Q: What does r2SCAN give for MgTaTeO6 (P-31c)?
A: The energy above hull is 220 meV/atom, the cohesive energy is 5.34 eV/atom, the states at Fermi level is 0.07 per eV per atom, the unenhanced Sommerfeld coefficient is 1.44 mJ/(mol K²), the density is 6.58 g/cm³ and the formation energy with spin-orbit coupling is -2.112 eV/atom.

Q: What does PBEsol+DMFT give for Ti5ZnSn2 (I4/mmm)?
A: The electronic heat capacity coefficient γ is 28.368 mJ/(mol K²).

Q: What does r2SCAN give for Pd13Cu3 (Amm2)?
A: The energy above hull is 12 meV/atom, the cohesive energy is 4.10 eV/atom, the states at Fermi level is 1.27 per eV per atom, the unenhanced Sommerfeld coefficient is 47.8 mJ/(mol K²) and the density is 11.37 g/cm³.

Q: What does PBEsol+DMFT give for Cr4Ru (I4/m) (-2% biaxial strain in the (001) plane)?
A: The electronic heat capacity coefficient γ is 17.365 mJ/(mol K²).

Q: What does r2SCAN give for YNiCu2 (Cmcm)?
A: The energy above hull is 42 meV/atom, the cohesive energy is 4.37 eV/atom, the states at Fermi level is 0.46 per eV per atom, the unenhanced Sommerfeld coefficient is 4.32 mJ/(mol K²) and the density is 7.37 g/cm³.

Q: What does r²SCAN+U give for CuNiPuO6 (P42nm)?
A: The energy above hull is 61 meV/atom, the states at Fermi level is 0.13 per eV per atom, the unenhanced Sommerfeld coefficient is 2.70 mJ/(mol K²), the density is 7.71 g/cm³ and the formation energy with spin-orbit coupling is -1.711 eV/atom.

Q: What does PBEsol+DMFT give for the (001) surface of NiSbTe (P2_13) (9.4 Å thick layer)?
A: The electronic heat capacity coefficient γ is 4.458 mJ/(mol K²).

Q: What does PBEsol+DMFT give for a freestanding sheet of Zr3VSe8 (R-3m) (number of layers: 2)?
A: The electronic heat capacity coefficient γ is 40.22 mJ/(mol K²).

Q: What does r2SCAN give for MnCo3 (Pmmn)?
A: The energy above hull is 181 meV/atom, the cohesive energy is 4.28 eV/atom, the states at Fermi level is 0.86 per eV per atom, the unenhanced Sommerfeld coefficient is 8.12 mJ/(mol K²) and the density is 8.27 g/cm³.

Task: estimate the r2SCAN result for Sr2ScIr4Sn3 (P-4m2).
Answer: energy above hull 51 meV/atom, cohesive energy 5.22 eV/atom, states at Fermi level 0.42 per eV per atom, unenhanced Sommerfeld coefficient 9.8 mJ/(mol K²), density 10.12 g/cm³ and formation energy with spin-orbit coupling -0.608 eV/atom

Q: What does r2SCAN give for Sr2Pt5Cu5 (Pmmm)?
A: The energy above hull is 0.0 meV/atom, the cohesive energy is 4.82 eV/atom, the states at Fermi level is 0.34 per eV per atom, the unenhanced Sommerfeld coefficient is 9.5 mJ/(mol K²), the density is 11.94 g/cm³ and the formation energy with spin-orbit coupling is -0.516 eV/atom.

Q: What does r2SCAN give for MgZr3 (P4/mmm)?
A: The energy above hull is 35 meV/atom, the cohesive energy is 4.67 eV/atom, the states at Fermi level is 0.97 per eV per atom, the unenhanced Sommerfeld coefficient is 9.20 mJ/(mol K²) and the density is 5.34 g/cm³.

Task: estimate the r2SCAN result for MoPd4Au (Pmmm).
Answer: energy above hull 0.0 meV/atom, cohesive energy 4.34 eV/atom, states at Fermi level 0.58 per eV per atom, unenhanced Sommerfeld coefficient 8.22 mJ/(mol K²), density 13.02 g/cm³ and formation energy with spin-orbit coupling -0.097 eV/atom

Q: What does PBEsol+DMFT give for TiAu2 (I4/mmm) (ε_biax = -2.4% in the (100) plane)?
A: The electronic heat capacity coefficient γ is 8.646 mJ/(mol K²).

Q: What does PBEsol+DMFT give for the (100) surface of LaNi2BiSb (P4/nmm) (4.5 Å thick layer)?
A: The electronic heat capacity coefficient γ is 10.210 mJ/(mol K²).

Task: estimate the PET-OMAD-S (machine-learned potential) result for Sr2TiAlO6 (Fm-3m).
Answer: lowest optical phonon at the zone centre (negative if imaginary) 104.9 cm⁻¹, mean linear thermal expansion coefficient at 300 K 10.20 10⁻⁶/K, mean Grüneisen parameter at 300 K 1.722, heat capacity at constant pressure at 300 K 204.3 J/(mol K) and entropy at 298.15 K 207.7 J/(mol K)

Task: estimate the r2SCAN result for NbMnB (P-62m).
Answer: energy above hull 69 meV/atom, cohesive energy 5.78 eV/atom, states at Fermi level 0.40 per eV per atom, unenhanced Sommerfeld coefficient 2.82 mJ/(mol K²) and density 7.97 g/cm³

Q: What does r²SCAN+rVV10 give for Au3F8 (P2_1/c)?
A: The isochoric heat capacity (50 K) is 70 J/(mol K), the isochoric heat capacity (100 K) is 130 J/(mol K), the isochoric heat capacity (200 K) is 198 J/(mol K), the isochoric heat capacity (298 K) is 231 J/(mol K), the isochoric heat capacity (600 K) is 262 J/(mol K) and the isochoric heat capacity (1000 K) is 270 J/(mol K).

Q: What does PBEsol+DMFT give for InRuNi2C (P4/mmm)?
A: The electronic heat capacity coefficient γ is 6.935 mJ/(mol K²).

Task: estimate the r2SCAN result for Sc2Ti3TaN6 (C2/m).
Answer: energy above hull 54 meV/atom, cohesive energy 6.80 eV/atom, states at Fermi level 0.31 per eV per atom, unenhanced Sommerfeld coefficient 8.8 mJ/(mol K²), density 6.77 g/cm³ and formation energy with spin-orbit coupling -1.903 eV/atom

Q: What does r²SCAN+U give for CsFe3(SeO3)2F6 (P-3m1)?
A: The isochoric heat capacity (50 K) is 85 J/(mol K), the isochoric heat capacity (100 K) is 182 J/(mol K), the isochoric heat capacity (200 K) is 301 J/(mol K), the isochoric heat capacity (298 K) is 360 J/(mol K), the isochoric heat capacity (600 K) is 421 J/(mol K) and the isochoric heat capacity (1000 K) is 437 J/(mol K).

Q: What does PBEsol+DMFT give for MoFe3B4 (Pm)?
A: The electronic heat capacity coefficient γ is 59.608 mJ/(mol K²).

Q: What does PBEsol+DMFT give for TiTe2 (Cmce)?
A: The electronic heat capacity coefficient γ is 4.464 mJ/(mol K²).

Q: What does PBEsol+DMFT give for Pt2VS6 (C2/m) (on the lattice of Pt2TaS6)?
A: The electronic heat capacity coefficient γ is 39.942 mJ/(mol K²).

Q: What does r2SCAN give for BaMgGa2 (P2_1/m)?
A: The energy above hull is 83 meV/atom, the cohesive energy is 2.73 eV/atom, the states at Fermi level is 0.38 per eV per atom, the unenhanced Sommerfeld coefficient is 3.60 mJ/(mol K²) and the density is 4.38 g/cm³.

Task: estimate the r2SCAN result for Ti2V4Fe3C3 (C2/c).
Answer: energy above hull 106 meV/atom, cohesive energy 5.84 eV/atom, states at Fermi level 0.56 per eV per atom, unenhanced Sommerfeld coefficient 16.0 mJ/(mol K²) and density 6.01 g/cm³

Task: estimate the r2SCAN result for Ti2SnN (P6_3/mmc).
Answer: energy above hull 9 meV/atom, cohesive energy 5.51 eV/atom, states at Fermi level 0.72 per eV per atom, unenhanced Sommerfeld coefficient 6.76 mJ/(mol K²), density 6.55 g/cm³ and formation energy with spin-orbit coupling -1.160 eV/atom

Q: What does PET-MAD, harmonic, at constant volume, on a structure that the potential relaxed and DFT didn't give for YMo2N5 (Pmmn)?
A: The harmonic heat capacity at 298 K by a learned potential is 145.6 J/(mol K).

Task: estimate the r2SCAN result for Mn4Co2GeSi (P-4m2).
Answer: energy above hull 106 meV/atom, cohesive energy 4.08 eV/atom, states at Fermi level 0.24 per eV per atom, unenhanced Sommerfeld coefficient 4.48 mJ/(mol K²) and density 7.57 g/cm³

Task: estimate the r²SCAN+U result for Mg2CoTa2O8 (C2/c).
Answer: vibrational entropy (50 K) 13 J/(mol K), vibrational entropy (100 K) 52 J/(mol K), vibrational entropy (200 K) 147 J/(mol K), vibrational entropy (298 K) 233 J/(mol K), vibrational entropy (600 K) 424 J/(mol K) and vibrational entropy (1000 K) 581 J/(mol K)

Task: estimate the PBEsol+DMFT result for ZrV2S4Se2 (P-3m1).
Answer: electronic heat capacity coefficient γ 54.135 mJ/(mol K²)

Q: What does r2SCAN give for Sr2Pt3Ga4Ge (P-4m2)?
A: The energy above hull is 38 meV/atom, the cohesive energy is 4.39 eV/atom, the states at Fermi level is 0.47 per eV per atom, the unenhanced Sommerfeld coefficient is 11.2 mJ/(mol K²), the density is 9.20 g/cm³ and the formation energy with spin-orbit coupling is -0.788 eV/atom.